Task: estimate the r²SCAN+rVV10 result for C15H16N4O2 (space group P-1).
Answer: average Bader volume per C atom 9.8 Å^3, average Bader volume per H atom 5.0 Å^3, average Bader volume per O atom 20.5 Å^3 and average Bader volume per N atom 13.2 Å^3

Q: What does r²SCAN+rVV10 give for monoclinic Cs1 Mg1 S3 Sb1 (space group P21/m, no. 11)?
A: The average Bader volume per Cs atom is 37.5 Å^3, the average Bader volume per Sb atom is 22.9 Å^3, the average Bader volume per Mg atom is 6.2 Å^3 and the average Bader volume per S atom is 34.7 Å^3.

Q: What does r²SCAN+rVV10 give for triclinic C4H11N9O8 (space group P-1, no. 2)?
A: The average Bader volume per C atom is 5.8 Å^3, the average Bader volume per H atom is 1.8 Å^3, the average Bader volume per O atom is 17.2 Å^3 and the average Bader volume per N atom is 12.0 Å^3.

Q: What does r2SCAN meta-GGA give for monoclinic Ga1 La8 Zn2 (space group C2/m, no. 12)?
A: The average Bader volume per La atom is 31.1 Å^3, the average Bader volume per Zn atom is 29.6 Å^3 and the average Bader volume per Ga atom is 36.7 Å^3.

Task: estimate the r²SCAN+rVV10 result for Ba2Sb (space group I4/mmm).
Answer: average Bader volume per Ba atom 34.7 Å^3 and average Bader volume per Sb atom 58.4 Å^3

Task: estimate the r2SCAN meta-GGA result for monoclinic Ag1 Al1 Ga1 (space group C2/m, no. 12).
Answer: average Bader volume per Ag atom 20.0 Å^3, average Bader volume per Ga atom 19.5 Å^3 and average Bader volume per Al atom 12.4 Å^3

Task: estimate the r2SCAN meta-GGA result for monoclinic C2 N1 Ti8 (space group C2/m, no. 12).
Answer: average Bader volume per Ti atom 14.0 Å^3, average Bader volume per C atom 14.3 Å^3 and average Bader volume per N atom 11.9 Å^3

Q: What does r²SCAN+rVV10 give for rhombohedral Ac1 Ag1 S1 Se1 (space group R-3m, no. 166)?
A: The average Bader volume per Ag atom is 22.8 Å^3, the average Bader volume per Ac atom is 24.6 Å^3, the average Bader volume per Se atom is 30.5 Å^3 and the average Bader volume per S atom is 30.2 Å^3.